DFT results

- RuCo4AlSi4 (Amm2, no. 38): PET-OMat-S (machine-learned potential) volume of the conventional unit cell (20 atoms) 227.7 Å³, volume per atom 11.38 Å³
- SrCrO4 (P21/c, no. 14): GGA-PBEsol volume of the conventional unit cell 338.6 Å³, number of formula units Z 4
- ScInW2O8 (P-3m1, no. 164): HSE volume of the conventional unit cell (12 atoms) 223.8 Å³
- BaRhSi (P213, no. 198): r²SCAN volume of the conventional unit cell (12 atoms) 292.7 Å³, volume per atom 24.39 Å³